compound & symmetry & theory & remark & E_f [eV per atom] \\
\hline
Sc2Zr3Co2 & C2/m & N12 & doubtful: it includes the strain energy of another functional's geometry & -0.24 \\